Simulation summary

CuPdSe2 [Pmna], neutral Se vacancy
functional: DFT-r2SCAN
change in net spin moment caused by a single vacancy: 0.00 μB

orthorhombic Co2N [Pnnm, No. 58], V(N)⁰ center
functional: DFT-r2SCAN
change in net spin moment caused by a single vacancy: 0.00 μB

orthorhombic Ac2S3 [Pnma, No. 62], V(S)⁰ center
functional: DFT-r2SCAN
change in net spin moment caused by a single vacancy: 0.00 μB

Mg3ScN3 [P63/mmc], neutral N vacancy
functional: DFT-r2SCAN
change in net spin moment caused by a single vacancy: 1 μB